Q: What does r2SCAN give for tetragonal CsAuCl3 perovskite (I4/mmm, tetragonal)?
A: The unit cell volume (20 atoms) is 611.2 Å³.

Q: What does r2SCAN give for Cr5CoGa3 (P4/nmm)?
A: The unit cell volume (18 atoms) is 238.1 Å³.

Task: estimate the r2SCAN result for Cs3Au4 (Immm, orthorhombic).
Answer: unit cell volume (14 atoms) 518.0 Å³

Q: What does r2SCAN-L give for WMoAuAl5 (Pmm2)?
A: The unit cell volume (8 atoms) is 121.2 Å³.

Q: What does r2SCAN give for Cs2LiTlCl6 (Fm-3m, cubic)?
A: The unit cell volume is 1138 Å³ and the number of atoms in the cell is 40.

Q: What does PBEsol give for HfMoSi (Pnma, orthorhombic)?
A: The unit cell volume is 194.7 Å³ and the number of formula units Z is 4.

Task: estimate the r2SCAN result for TiO (Fm-3m, cubic).
Answer: unit cell volume 77.69 Å³, number of formula units Z 4 and volume per atom 9.711 Å³

Q: What does r2SCAN give for MgB2C3 (C2/c, monoclinic)?
A: The unit cell volume (Z = 8) is 464.2 Å³ and the volume per atom is 9.670 Å³.

Q: What does r2SCAN give for K3YbV2O8 (P-3m1)?
A: The unit cell volume (Z = 1) is 224.4 Å³.

Q: What does rev-vdW-DF2 give for H8TiN2F6 (P-3m1, trigonal)?
A: The unit cell volume (Z = 1) is 141.7 Å³ and the volume per atom is 8.338 Å³.

Task: estimate the SCAN result for K2BaPtO4 (I-4m2, tetragonal).
Answer: unit cell volume (16 atoms) 274.9 Å³ and volume per atom 17.18 Å³

Q: What does r2SCAN give for Mg2Au2Al (C2/m, monoclinic)?
A: The unit cell volume (10 atoms) is 187.3 Å³.

Q: What does PBEsol give for Ga2Al4As3N3 (P3m1, trigonal)?
A: The unit cell volume (Z = 1) is 191.9 Å³.

Task: estimate the r2SCAN+U result for Zn2WO4 (C2/c, monoclinic).
Answer: unit cell volume (Z = 4) 374.6 Å³ and volume per atom 13.38 Å³

Task: estimate the r2SCAN result for Na7Lu8CuS16 (Cm, monoclinic).
Answer: unit cell volume 1373 Å³, number of formula units Z 2 and volume per atom 21.45 Å³

Task: estimate the MACE-MPA-0 (machine-learned potential) result for VMoSi (P-62m).
Answer: unit cell volume (9 atoms) 127.9 Å³